Calculated properties

L10 ZnPd in #123
functional: r2SCAN
phonon-limited resistivity at 300 K along the best direction in r2SCAN: 2.70 μΩ cm

Cu2CaSi2 in #139
functional: r2SCAN
phonon-limited resistivity at 300 K along the best direction in r2SCAN: 6.87 μΩ cm
ratio of the highest to the lowest resistivity by direction in r2SCAN: 1.41
phonon-limited resistivity at 77 K by Ziman's formula in r2SCAN: 1.03 μΩ cm
rise of the phonon-limited resistivity with temperature at 300 K in r2SCAN: 0.39 % per K
Drude lifetime of the electrons at 300 K: 16.2 fs
plasma energy in r2SCAN: 5.95 eV

Ti2NbB4 in Pmm2
functional: r2SCAN
phonon-limited resistivity at 300 K along the best direction in r2SCAN: 8.96 μΩ cm
ratio of the highest to the lowest resistivity by direction in r2SCAN: 1.6
phonon-limited resistivity at 77 K by Ziman's formula in r2SCAN: 0.38 μΩ cm
rise of the phonon-limited resistivity with temperature at 300 K in r2SCAN: 0.518 % per K
Drude lifetime of the electrons at 300 K in r2SCAN: 28.8 fs
plasma energy in r2SCAN: 3.99 eV

SnCd2Yb in #123
functional: r2SCAN
phonon-limited resistivity at 300 K along the best direction in r2SCAN: 14.43 μΩ cm
ratio of the highest to the lowest resistivity by direction in r2SCAN: 1.05
phonon-limited resistivity at 77 K by Ziman's formula in r2SCAN: 3.20 μΩ cm
rise of the phonon-limited resistivity with temperature at 300 K in r2SCAN: 0.342 % per K
Drude lifetime of the electrons at 300 K in r2SCAN: 12.9 fs
plasma energy in r2SCAN: 5.09 eV